DFT results

Formula; Symmetry; Theory; Remark; Cell volume V [Å³]; Number of atoms in the cell
Ag2MoO4; Fd-3m; r2SCAN+D3; D3 may have made this false; 790.7; 56